Computed values

crystal & symmetry & theory & result \\
\hline
TaCd & Cmme & DFT (PBEsol) & unit cell volume 149.6 Å³; number of atoms in the cell 8 \\
HgP₂ & #96 & HSE06 hybrid DFT & unit cell volume (24 atoms) 552.2 Å³; volume per atom 23.01 Å³ \\
La2NiPdZn & Cm & OFR2 & unit cell volume 210.4 Å³; number of atoms in the cell 10 \\
Ca₁₆Hf₁₅PoO₄₈ & #2 & PBE0 & unit cell volume 1026 Å³; number of atoms in the cell 80 \\
wurtzite CdTe & - & Stillinger-Weber (force field) & unit cell volume 137.7 Å³; number of atoms in the cell 4; volume per atom 34.43 Å³ \\
Al4TeSeS2 & P3m1 & SevenNet-0+D3(BJ) (machine-learned potential) & unit cell volume (8 atoms) 191.9 Å³; volume per atom 23.98 Å³ \\
AgCl & P63/mmc & r2SCAN meta-GGA & unit cell volume 86.12 Å³; number of atoms in the cell 4; volume per atom 21.53 Å³ \\
Al4N3P & P-6m2 & PBE+D3(BJ) & unit cell volume (Z = 1) 106.2 Å³ \\
Zr₂Sn & #129 & PET-OMat-S (machine-learned potential) & unit cell volume (Z = 2) 138.4 Å³ \\
Bi5As4Se & Immm & DFT (PBEsol) & unit cell volume 531.5 Å³; number of atoms in the cell 20; volume per atom 26.58 Å³ \\
CoRhFeGa & #47 & DFT-LDA & unit cell volume 47.71 Å³; number of atoms in the cell 4 \\
KNi₃(PO₄)(P₂O₇) & #14 & r2SCAN+U & unit cell volume 808.6 Å³; number of atoms in the cell 72 \\
GaHfMo3O8 & P63mc & r2SCAN+U & unit cell volume 318.8 Å³; number of formula units Z 2 \\
KVB2O6 & Cc & r2SCAN meta-GGA & unit cell volume (Z = 4) 498.4 Å³ \\
ZrTiCu & P4/nmm & MS-B86bl & unit cell volume 104.2 Å³; number of atoms in the cell 6 \\
ScNi₁₄Si & #123 & r2SCAN meta-GGA & unit cell volume 175.4 Å³; number of atoms in the cell 16 \\
InGa₂Al₂P₅ & #8 & PET-OMat-S (machine-learned potential) & unit cell volume (20 atoms) 437.3 Å³ \\
Cs₂PdTeSe & #26 & HSE06 hybrid DFT & unit cell volume 357.6 Å³; number of formula units Z 2; volume per atom 35.76 Å³ \\
La3RhZn & C2/m & r2SCAN meta-GGA & unit cell volume (20 atoms) 562.6 Å³; volume per atom 28.13 Å³ \\
Ca₄Ag₂AuBi & #166 & HSE06 hybrid DFT & unit cell volume (hexagonal axes, 24 atoms) 642.7 Å³ \\
TiWAs & P-62m & DFT (PBEsol) & unit cell volume 137.4 Å³; number of formula units Z 3 \\
GaHf₃N₅ & #44 & r2SCAN meta-GGA & unit cell volume 676.1 Å³; number of atoms in the cell 54; volume per atom 12.52 Å³ \\
BPH₃F₅ & #1 & r2SCAN+D4 & unit cell volume (20 atoms) 217.0 Å³ \\
ScNbGa₂Sb₂ & #38 & PET-MAD-S 1.6 (machine-learned potential) & unit cell volume 238.7 Å³; number of atoms in the cell 12; volume per atom 19.90 Å³ \\
PbBiFeTiO₆ & #44 & DFT (PBEsol) & unit cell volume 263.0 Å³; number of formula units Z 2; volume per atom 13.15 Å³ \\
TaVSe5 & I4mm & DFT (PBEsol) & unit cell volume (Z = 2) 506.6 Å³ \\
A15 Ta₃Sb & - & r2SCAN meta-GGA & unit cell volume (8 atoms) 146.3 Å³ \\
LiS & Fmmm & vdW-DF3-opt1 & unit cell volume 328.6 Å³; number of atoms in the cell 16 \\
CaAgIn₂Br₅ & #36 & r2SCAN+rVV10 & unit cell volume (36 atoms) 1103 Å³ \\
BaCd2As2 & I4/mmm & r2SCAN meta-GGA & unit cell volume (Z = 2) 266.1 Å³ \\
La₂ScPd₄Al₃ & #115 & r2SCAN meta-GGA & unit cell volume 204.8 Å³; number of formula units Z 1 \\
Ge4MgSSe4 & R3m & HSE06 hybrid DFT & unit cell volume (hexagonal axes) 671.0 Å³; number of formula units Z 3 \\